At the MACE-MPA-0 (machine-learned potential) level, orthorhombic tin lead silicide Sn5Pb2Si3 (space group Imm2) (remark: doubtful: it relaxed to a cell whose proportions differ from the given one's by over 8%) shows a conventional cell volume of 632.9 Å³ and a number of formula units Z of 2.
According to r2SCAN+SOC, orthorhombic intermetallic Ti3ZnAl2 (space group Cmmm) has a conventional cell volume (12 atoms) of 189.0 Å³ and a volume per atom of 15.75 Å³.
According to MACE-MPA-0 (machine-learned potential), trigonal zirconium niobium chromium nitride Zr2Nb3CrN6 (space group P3m1) has a conventional cell volume of 131.8 Å³ and a number of atoms in the cell of 12.
At the r2SCAN level, CdMgZn2O4 (space group Pm) shows a unit cell volume of 103.2 Å³, a number of formula units Z of 1 and a volume per atom of 12.90 Å³.
At the HSE06 level, monoclinic cesium aluminum vanadium telluride Cs2AlVTe4 (space group C2) shows a volume of the unit cell of 688.4 Å³ and a number of atoms in the cell of 16.
At the mBEEF level, orthorhombic BeZn3SeTe3 (space group Amm2) shows a cell volume V of 413.3 Å³ and a number of atoms in the cell of 16.
At the r2SCAN level, orthorhombic Mg2GeTe4 (space group Pnma) shows a volume of the conventional unit cell of 860.7 Å³ and a number of atoms in the cell of 28.
According to MACE-MPA-0 (machine-learned potential), WVO4 (space group I41md) (remark: doubtful: it relaxed to a cell whose proportions differ from the given one's by over 8%) has a unit cell volume (Z = 4) of 276.2 Å³ and a volume per atom of 11.51 Å³.
According to r2SCANh, tetragonal Ag8BiZn16Ga7S32 (space group I-42m) has a unit-cell volume (Z = 2) of 2674 Å³ and a volume per atom of 20.89 Å³.
According to r2SCAN+D4, Cu4O(SO4) (space group I-4) has a unit cell volume of 241.0 Å³ and a number of formula units Z of 2.
At the PET-MAD-S 1.6 (machine-learned potential) level, MgLaY (space group I4mm) shows a cell volume (Z = 2) of 190.3 Å³ and a volume per atom of 31.72 Å³.
According to r2SCAN+rVV10, triclinic rhodium vanadium sulfide RhVS4 (space group P1) has a unit-cell volume of 1295 Å³ and a number of formula units Z of 13.